DFT results

## V5Mo2 (space group I4/mmm)
PET-OMAD-S (machine-learned potential) results
volume: 13.6 Å³ per atom